Simulation summary

hexagonal MoRu7 (space group No. 187) was studied in r²SCAN, where its electric field gradient Vzz at Mo equals -3.28 ×10²¹ V/m², its η of the EFG at Mo equals 0.00, its magnitude of the Mo quadrupole coupling constant equals 1.74 MHz and its highest-frequency Mo NQR line equals 0.523 MHz. monoclinic PdAuZn4 (space group No. 12) was studied in r²SCAN, where its electric field gradient Vzz at Pd equals 1.82 ×10²¹ V/m², its η of the EFG at Pd equals 0.98, its magnitude of the Pd quadrupole coupling constant equals 29.0 MHz and its highest-frequency Pd NQR line equals 7.72 MHz. Within r²SCAN, orthorhombic Fe2NiRuP2 (space group No. 26) is found to have an electric field gradient Vzz at Ni of 1.73 ×10²¹ V/m², a η of the EFG at Ni of 0.46, a magnitude of the Ni quadrupole coupling constant of 6.77 MHz, a highest-frequency Ni NQR line of 3.50 MHz, an electric field gradient Vzz at Ru of 2.32 ×10²¹ V/m² and a η of the EFG at Ru of 0.73. Within r²SCAN, tetragonal Sc2MnAg (space group No. 123) is found to have an electric field gradient Vzz at Sc of 0.57 ×10²¹ V/m², a η of the EFG at Sc of 0.00, a magnitude of the Sc quadrupole coupling constant of 3.03 MHz, a highest-frequency Sc NQR line of 0.649 MHz, an electric field gradient Vzz at Mn of 2.56 ×10²¹ V/m² and a η of the EFG at Mn of 0.00. cubic HoMn2 (space group No. 227) was studied in r²SCAN, where its electric field gradient Vzz at Mn equals -2.03 ×10²¹ V/m², its η of the EFG at Mn equals 0.96, its magnitude of the Mn quadrupole coupling constant equals 16.2 MHz and its highest-frequency Mn NQR line equals 4.31 MHz. Within r2SCAN+rVV10, RbLiTiI6 (space group P312) is found to have an electric field gradient Vzz at Rb of -1.95 ×10²¹ V/m², a η of the EFG at Rb of 0.00, a magnitude of the Rb quadrupole coupling constant of 6.29 MHz, a highest-frequency Rb NQR line of 3.15 MHz, an electric field gradient Vzz at Li of 0.00 ×10²¹ V/m² and an electric field gradient Vzz at Ti of -0.21 ×10²¹ V/m². rhombohedral La8PSe4S3 (space group No. 166) was studied in r2SCAN+rVV10, where its electric field gradient Vzz at P equals 0.15 ×10²¹ V/m², its η of the EFG at P equals 0.00, its electric field gradient Vzz at S equals -0.38 ×10²¹ V/m², its η of the EFG at S equals 0.46, its magnitude of the S quadrupole coupling constant equals 0.632 MHz and its highest-frequency S NQR line equals 0.327 MHz. Within r²SCAN, FePt6Al (space group P4/mmm) is found to have an electric field gradient Vzz at Fe of -0.98 ×10²¹ V/m², a η of the EFG at Fe of 0.36, an electric field gradient Vzz at Al of -0.07 ×10²¹ V/m², a η of the EFG at Al of 0.31, a magnitude of the Al quadrupole coupling constant of 0.265 MHz and a highest-frequency Al NQR line of 0.078 MHz. Within r2SCAN+rVV10, orthorhombic Rb3BrCl2 (space group No. 71) is found to have an electric field gradient Vzz at Br of 0.99 ×10²¹ V/m², a η of the EFG at Br of 0.50, a magnitude of the Br quadrupole coupling constant of 7.42 MHz, a highest-frequency Br NQR line of 3.86 MHz, an electric field gradient Vzz at Cl of -0.21 ×10²¹ V/m² and a η of the EFG at Cl of 0.96. Within r²SCAN, hexagonal LiSr2CuAs2 (space group No. 187) is found to have an electric field gradient Vzz at Li of 0.37 ×10²¹ V/m², a η of the EFG at Li of 0.00, a magnitude of the Li quadrupole coupling constant of 0.357 MHz, a highest-frequency Li NQR line of 0.179 MHz, an electric field gradient Vzz at Sr of -1.78 ×10²¹ V/m² and a η of the EFG at Sr of 0.00. InZr2S4 (space group P2/m) was studied in r2SCAN+rVV10, where its electric field gradient Vzz at In equals 3.47 ×10²¹ V/m², its η of the EFG at In equals 0.78, its magnitude of the In quadrupole coupling constant equals 64.8 MHz and its highest-frequency In NQR line equals 10.2 MHz. cubic Y6ScS8 (space group No. 225) was studied in r²SCAN, where its electric field gradient Vzz at Y equals -0.71 ×10²¹ V/m², its η of the EFG at Y equals 0.06 and its electric field gradient Vzz at Sc equals 0.00 ×10²¹ V/m². FeNiRhIr (space group Pmm2) was studied in r²SCAN, where its electric field gradient Vzz at Rh equals 2.65 ×10²¹ V/m². Within r²SCAN, tetragonal Ni8Sb (space group No. 139) is found to have an electric field gradient Vzz at Sb of -0.66 ×10²¹ V/m², a η of the EFG at Sb of 0.00, a magnitude of the Sb quadrupole coupling constant of 8.65 MHz and a highest-frequency Sb NQR line of 2.60 MHz. Within r²SCAN, tetragonal V4Mo3Al (space group No. 123) is found to have an electric field gradient Vzz at V of 2.03 ×10²¹ V/m², a η of the EFG at V of 0.93, a magnitude of the V quadrupole coupling constant of 2.55 MHz, a highest-frequency V NQR line of 0.496 MHz, an electric field gradient Vzz at Al of -0.16 ×10²¹ V/m² and a η of the EFG at Al of 0.00. Within r2SCAN+U+rVV10, monoclinic KAgMnBr4 (space group No. 11) is found to have an electric field gradient Vzz at K of -0.87 ×10²¹ V/m², a η of the EFG at K of 0.52, a magnitude of the K quadrupole coupling constant of 1.27 MHz, a highest-frequency K NQR line of 0.665 MHz, an electric field gradient Vzz at Ag of -5.20 ×10²¹ V/m² and a η of the EFG at Ag of 0.96. Within r²SCAN, CaPd4Cu2 (space group I4/mmm) is found to have an electric field gradient Vzz at Ca of 0.59 ×10²¹ V/m², a η of the EFG at Ca of 0.00, a magnitude of the Ca quadrupole coupling constant of 0.584 MHz, a highest-frequency Ca NQR line of 0.125 MHz, an electric field gradient Vzz at Pd of 6.00 ×10²¹ V/m² and a η of the EFG at Pd of 0.47. triclinic Gd(SeO3)F (space group No. 2) was studied in r²SCAN, where its electric field gradient Vzz at F equals 3.35 ×10²¹ V/m² and its η of the EFG at F equals 0.15. Within r²SCAN, orthorhombic CsInF4 (space group No. 57) is found to have an electric field gradient Vzz at Cs of 8.10 ×10²¹ V/m², a η of the EFG at Cs of 0.55, a magnitude of the Cs quadrupole coupling constant of 0.672 MHz, a highest-frequency Cs NQR line of 0.139 MHz, an electric field gradient Vzz at In of -13.5 ×10²¹ V/m² and a η of the EFG at In of 0.06. cubic Na6O(SO4)2 (space group No. 225) was studied in r²SCAN, where its electric field gradient Vzz at Na equals -1.03 ×10²¹ V/m², its η of the EFG at Na equals 0.00, its magnitude of the Na quadrupole coupling constant equals 2.58 MHz, its highest-frequency Na NQR line equals 1.29 MHz and its electric field gradient Vzz at S equals 0.00 ×10²¹ V/m². monoclinic RbTl2MoCl8 (space group No. 10) was studied in r2SCAN+U+rVV10, where its electric field gradient Vzz at Rb equals 2.68 ×10²¹ V/m², its η of the EFG at Rb equals 0.78, its magnitude of the Rb quadrupole coupling constant equals 8.66 MHz, its highest-frequency Rb NQR line equals 4.75 MHz, its electric field gradient Vzz at Tl equals 8.25 ×10²¹ V/m² and its η of the EFG at Tl equals 0.93. Within r²SCAN, NaCr2CmO8 (space group I-4m2) is found to have an electric field gradient Vzz at Na of 0.51 ×10²¹ V/m², a η of the EFG at Na of 0.00, a magnitude of the Na quadrupole coupling constant of 1.27 MHz and a highest-frequency Na NQR line of 0.636 MHz. Pb5(PO4)3F (space group P63/m) was studied in r²SCAN, where its electric field gradient Vzz at P equals -0.95 ×10²¹ V/m², its η of the EFG at P equals 0.82, its electric field gradient Vzz at F equals -3.24 ×10²¹ V/m² and its η of the EFG at F equals 0.00. Within r2SCAN+rVV10, trigonal Mn2RhTe6 (space group No. 162) is found to have an electric field gradient Vzz at Te of 6.77 ×10²¹ V/m² and a η of the EFG at Te of 0.82. triclinic K2Cu2Cl7 (space group No. 2) was studied in r2SCAN+rVV10, where its electric field gradient Vzz at K equals -1.41 ×10²¹ V/m², its η of the EFG at K equals 0.53, its magnitude of the K quadrupole coupling constant equals 2.06 MHz, its highest-frequency K NQR line equals 1.08 MHz, its electric field gradient Vzz at Cu equals -12.5 ×10²¹ V/m² and its η of the EFG at Cu equals 0.02. Within r²SCAN, orthorhombic silver sulfate is found to have an electric field gradient Vzz at O of 13.8 ×10²¹ V/m², a η of the EFG at O of 0.22, a magnitude of the O quadrupole coupling constant of 8.53 MHz and a highest-frequency O NQR line of 2.53 MHz. tetragonal BaCa4Co2N4 (space group No. 130) was studied in r²SCAN, where its electric field gradient Vzz at Ba equals 26.0 ×10²¹ V/m², its η of the EFG at Ba equals 0.00, its magnitude of the Ba quadrupole coupling constant equals 149 MHz, its highest-frequency Ba NQR line equals 74.3 MHz, its electric field gradient Vzz at Ca equals -3.48 ×10²¹ V/m² and its η of the EFG at Ca equals 0.71. Within r²SCAN, Sr6RhPd2 (space group P21/c) is found to have an electric field gradient Vzz at Rh of -1.45 ×10²¹ V/m², a η of the EFG at Rh of 0.98, an electric field gradient Vzz at Pd of -3.75 ×10²¹ V/m², a η of the EFG at Pd of 0.98, a magnitude of the Pd quadrupole coupling constant of 59.9 MHz and a highest-frequency Pd NQR line of 15.9 MHz. Within r²SCAN, CaPd4Bi (space group F-43m) is found to have an electric field gradient Vzz at Ca of 0.00 ×10²¹ V/m², an electric field gradient Vzz at Pd of -7.78 ×10²¹ V/m², a η of the EFG at Pd of 0.00, a magnitude of the Pd quadrupole coupling constant of 124 MHz, a highest-frequency Pd NQR line of 37.2 MHz and an electric field gradient Vzz at Bi of 0.00 ×10²¹ V/m². PdTe5 (space group P2/m) was studied in r2SCAN+rVV10, where its electric field gradient Vzz at Pd equals 0.84 ×10²¹ V/m², its η of the EFG at Pd equals 0.17, its magnitude of the Pd quadrupole coupling constant equals 13.4 MHz and its highest-frequency Pd NQR line equals 4.01 MHz. Within r2SCAN+U, cubic BiCu3Co4O12 (space group No. 204) is found to have an electric field gradient Vzz at Cu of -13.7 ×10²¹ V/m², a η of the EFG at Cu of 0.16, a magnitude of the Cu quadrupole coupling constant of 72.8 MHz, a highest-frequency Cu NQR line of 36.5 MHz, an electric field gradient Vzz at Co of -1.21 ×10²¹ V/m² and a η of the EFG at Co of 0.84. trigonal Ta2CSe2 (space group No. 164) was studied in r2SCAN+rVV10, where its electric field gradient Vzz at Ta equals -7.66 ×10²¹ V/m², its η of the EFG at Ta equals 0.00, its magnitude of the Ta quadrupole coupling constant equals 587 MHz, its highest-frequency Ta NQR line equals 126 MHz, its electric field gradient Vzz at C equals 0.05 ×10²¹ V/m² and its η of the EFG at C equals 0.00.